Simulation summary

[DFT-HSE06] TaCsAs2O8 in C2/m: volume of the unit cell (Z = 2) = 446.8 Å³
[MACE-MPA-0 (machine-learned potential)] Al10Cu2Pt3Ag in Amm2: unit cell volume = 483.4 Å³, number of formula units Z = 2
[PET-OMat-S (machine-learned potential)] BiCdP in C2: unit cell volume (12 atoms) = 348.6 Å³, volume per atom = 29.05 Å³
[DFT-HSE06] La2S2Te in P-3m1: unit-cell volume (Z = 1) = 151.0 Å³
[DFT (LDA)] Heusler GaTiCo2: volume of the conventional unit cell = 184.0 Å³, number of formula units Z = 4
[DFT-r2SCAN] Yb2CN2O2 in P-3m1: conventional cell volume = 91.12 Å³, number of formula units Z = 1, volume per atom = 13.02 Å³
[rev-vdW-DF2] CuTlSe in P4/nmm: cell volume V = 136.6 Å³, number of atoms in the cell = 6
[PBE+D3(BJ)] VMo2WS8 in P-6m2: unit cell volume = 205.2 Å³, number of formula units Z = 1, volume per atom = 17.10 Å³